Simulation summary

formula	symmetry	method	result
tetragonal Ru₂Sn₃	-	r2SCAN	distance between the nearest ruthenium and tin atoms 2.58 angstrom
LuCl3	C2/m	r²SCAN+rVV10	distance between the nearest lutetium and chlorine atoms 2.58 angstrom
monoclinic Na₅P₃O₁₀ (sodium tripolyphosphate)	No. 15	r2SCAN	distance between the nearest phosphorus and oxygen atoms 1.50 angstrom; distance between the nearest sodium and oxygen atoms 2.29 angstrom
NaSrAs	P-62m	r²SCAN+rVV10	distance between the nearest sodium and arsenic atoms 2.96 angstrom; distance between the nearest strontium and arsenic atoms 3.24 angstrom
orthorhombic BaNd₂O₄	No. 62	r2SCAN	distance between the nearest neodymium and oxygen atoms 2.33 angstrom; distance between the nearest barium and oxygen atoms 2.77 angstrom
NbPd6Sb	P4/mmm	r2SCAN	distance between the nearest niobium and palladium atoms 2.75 angstrom; NN Pd–Pd separation 2.75 angstrom; distance between the nearest palladium and antimony atoms 2.81 angstrom
rhombohedral CaPd₆Al₁₂	No. 166	r2SCAN	distance between the nearest palladium and aluminum atoms 2.49 angstrom; distance between the nearest calcium and aluminum atoms 3.23 angstrom
FeAlTiO5	Cmc21	r²SCAN+U	distance between the nearest titanium and oxygen atoms 1.82 angstrom; distance between the nearest aluminum and oxygen atoms 1.83 angstrom; distance between the nearest iron and oxygen atoms 1.91 angstrom
orthorhombic BaPd₂Ag₁₀	No. 69	r2SCAN	distance between the nearest palladium and silver atoms 2.74 angstrom; NN Ag–Ag separation 2.76 angstrom; distance between the nearest barium and silver atoms 3.37 angstrom
triclinic C₁₂H₂₂CoO₆	No. 2	r²SCAN+rVV10	distance between the nearest hydrogen and oxygen atoms 0.99 angstrom; distance between the nearest hydrogen and carbon atoms 1.08 angstrom; distance between the nearest carbon and oxygen atoms 1.26 angstrom; distance between the nearest cobalt and oxygen atoms 2.01 angstrom
tetragonal Rb₂NaSnOF₅	No. 107	r2SCAN	distance between the nearest tin and oxygen atoms 1.89 angstrom; distance between the nearest tin and fluorine atoms 2.03 angstrom; distance between the nearest sodium and oxygen atoms 2.22 angstrom; distance between the nearest rubidium and fluorine atoms 3.01 angstrom
rhombohedral Pd₃InSb₈	No. 148	r²SCAN+rVV10	distance between the nearest palladium and antimony atoms 2.67 angstrom; distance between the nearest indium and antimony atoms 2.94 angstrom
monoclinic Sr₃Pd₂Ge₄	No. 12	r2SCAN	distance between the nearest palladium and germanium atoms 2.43 angstrom; distance between the nearest strontium and germanium atoms 3.34 angstrom
tetragonal KZn₂Ge₂	No. 139	r2SCAN	NN Ge–Ge separation 2.54 angstrom; distance between the nearest zinc and germanium atoms 2.60 angstrom; distance between the nearest potassium and germanium atoms 3.34 angstrom
monoclinic Cs₂CaHg₂Se₄	No. 12	r²SCAN+rVV10	distance between the nearest mercury and selenium atoms 2.58 angstrom; distance between the nearest calcium and selenium atoms 2.97 angstrom; distance between the nearest cesium and selenium atoms 3.67 angstrom
monoclinic LiHo₃Ge₂O₈F₂	No. 15	r2SCAN	distance between the nearest germanium and oxygen atoms 1.74 angstrom; distance between the nearest lithium and oxygen atoms 2.08 angstrom; distance between the nearest holmium and fluorine atoms 2.21 angstrom
tetragonal VFe₃Ir₁₂	No. 123	r2SCAN	distance between the nearest iron and iridium atoms 2.67 angstrom; NN Ir–Ir separation 2.67 angstrom; distance between the nearest vanadium and iridium atoms 2.67 angstrom
triclinic Ti₂O(PO₄)₂·2H₂O	No. 2	r2SCAN	distance between the nearest hydrogen and oxygen atoms 0.97 angstrom; distance between the nearest phosphorus and oxygen atoms 1.52 angstrom; distance between the nearest titanium and oxygen atoms 1.77 angstrom
AgPuF6	P-31c	r2SCAN	distance between the nearest plutonium and fluorine atoms 2.08 angstrom; distance between the nearest silver and fluorine atoms 2.35 angstrom
orthorhombic Y₂NiB₁₀	No. 55	r2SCAN	NN B–B separation 1.65 angstrom; distance between the nearest nickel and boron atoms 2.06 angstrom; distance between the nearest yttrium and boron atoms 2.82 angstrom
cubic Ti₄Mn₂N	No. 227	r2SCAN	distance between the nearest titanium and nitrogen atoms 2.14 angstrom; distance between the nearest titanium and manganese atoms 2.49 angstrom
tetragonal CeMn(AsO₄)₂	No. 119	r²SCAN+U	distance between the nearest arsenic and oxygen atoms 1.68 angstrom; distance between the nearest manganese and oxygen atoms 2.27 angstrom; distance between the nearest cerium and oxygen atoms 2.28 angstrom
orthorhombic BaSrIn₄	No. 44	r2SCAN	NN In–In separation 2.97 angstrom; distance between the nearest strontium and indium atoms 3.48 angstrom; distance between the nearest barium and indium atoms 3.53 angstrom
monoclinic Cu₂Mn₃O₈	No. 5	r²SCAN+U	distance between the nearest manganese and oxygen atoms 1.84 angstrom; distance between the nearest copper and oxygen atoms 1.93 angstrom